DFT results

We ran HSEsol on Zn16GeSi16Sb31 (space group C2) and found that its unit cell volume (Z = 2) is 3409 Å³.